Hg2HfSe4 (I-4) by DFT (PBEsol) → unit cell volume (14 atoms) 392.1 Å³
InGaS3 (indium gallium sulfide) (R3c, no. 161) by rSCAN → unit-cell volume (hexagonal axes) 604.6 Å³, number of atoms in the cell 30
SrAuO2 (strontium gold oxide) (C2/m, no. 12) by hybrid DFT (HSE06) → volume of the unit cell 254.5 Å³, number of atoms in the cell 16, volume per atom 15.91 Å³
double perovskite Ba2MnMoO6 by r2SCAN+U → unit cell volume (Z = 4) 551.6 Å³
Ga2Se3 (gallium selenide) (I-4m2, no. 119) by r2SCAN+rVV10 → unit cell volume (10 atoms) 256.0 Å³
Mg4Cl3FAt4 (I-42m, no. 121) by DFT-LDA → cell volume (Z = 2) 628.6 Å³
Ba3Ca3GaBi2F (Amm2, no. 38) by r2SCAN+rVV10 → unit cell volume (20 atoms) 679.0 Å³
InGaN2 (indium gallium nitride) (P-4m2, no. 115) by PET-MAD-S 1.6 (machine-learned potential) → cell volume V 53.45 Å³, number of formula units Z 1, volume per atom 13.36 Å³
RbPCl6 (R-3m, no. 166) by r2SCAN+rVV10 → unit cell volume (hexagonal axes, Z = 3) 609.1 Å³
CrCdAlF6 (P312) by DFT (PBEsol) (remark: doubtful: it relaxed to a cell whose proportions differ from the given one's by over 8%) → unit cell volume 131.7 Å³, number of atoms in the cell 9
LiAuS (Cmcm) by DFT (r2SCAN) (remark: doubtful: it relaxed to a cell whose proportions differ from the given one's by over 8%) → volume of the unit cell 244.8 Å³, number of formula units Z 4
TaNbGe2 (tantalum niobium germanide) (R-3m, no. 166) by DFT (PBEsol) → unit cell volume (hexagonal axes, 12 atoms) 210.5 Å³
In2Ga3BAs6 (Pmm2, no. 25) by hybrid DFT (HSE06) → unit cell volume 275.2 Å³, number of formula units Z 1
Pb2GeO4 (I4/mmm, no. 139) by DFT (PBEsol) → cell volume V 188.6 Å³, number of formula units Z 2
CsLi2AsS4 (I-42m, no. 121) by DFT (r2SCAN) → cell volume V (Z = 2) 405.6 Å³
Zr2N2Te (Cmcm, no. 63) by DFT (r2SCAN) → unit cell volume 335.2 Å³, number of atoms in the cell 20
ZnTeCl (P2_1/m, no. 11) by DFT-LDA → cell volume V (6 atoms) 155.7 Å³
Gd3C2Cl3 (P2_1/m, no. 11) by DFT (PBE) → unit cell volume 361.8 Å³, number of atoms in the cell 16
NaCa3ZnAsSe3 (P4/nmm, no. 129) by r2SCAN+rVV10 → cell volume (Z = 2) 429.1 Å³, volume per atom 23.84 Å³
brezinaite (Cr3S4) by DFT (r2SCAN) → cell volume 234.1 Å³, number of formula units Z 2
InTa2N2 (indium tantalum nitride) (Cmc2_1, no. 36) by DFT (r2SCAN) → volume of the unit cell (160 atoms) 2269 Å³
Ga2CS (I-42d, no. 122) by PBEsol+D3(BJ) → unit cell volume (Z = 4) 249.6 Å³, volume per atom 15.60 Å³
Cu2(SeO2)(SeO4)2 (P1, no. 1) by r2SCAN+U+rVV10 → unit cell volume 207.0 Å³, number of formula units Z 1, volume per atom 13.80 Å³
CrBiO4 (chromium bismuth oxide) (Cmcm, no. 63) by DFT (PBE) → volume of the unit cell 317.0 Å³, number of formula units Z 4
Rb2MnF5 (rubidium manganese fluoride) (P4/mmm, no. 123) by r2SCAN+U+rVV10 → unit-cell volume 146.6 Å³, number of formula units Z 1, volume per atom 18.32 Å³
MoSnS3Se (C2/m, no. 12) by hybrid DFT (HSE06) → conventional cell volume (Z = 4) 551.9 Å³
Ba3Zn2P4 (C2/m) by PET-MAD-S 1.6 (machine-learned potential) → cell volume 462.2 Å³, number of formula units Z 2
Fr2Pd2Br3Cl3 (R-3m) by DFT (r2SCAN) → volume of the conventional unit cell (hexagonal axes, 30 atoms) 833.9 Å³, volume per atom 27.80 Å³
CuH2 (P42/mnm) by PBE+D3 (remark: doubtful: it relaxed to a cell whose proportions differ from the given one's by over 8%) → volume of the conventional unit cell (6 atoms) 42.83 Å³
Na3Ni3MnO8 (sodium nickel manganese oxide) (R-3m, no. 166) by PBE+U → unit cell volume (hexagonal axes) 495.9 Å³, number of formula units Z 3, volume per atom 11.02 Å³
In2Ga3P5 (indium gallium phosphide) (I-4m2, no. 119) by DFT (r2SCAN) → volume of the unit cell 447.2 Å³, number of formula units Z 2
La-Zn-Ni-Al compound La2Zn3NiAl2 (P3m1, no. 156) by DFT (PBEsol) → unit cell volume (Z = 1) 160.3 Å³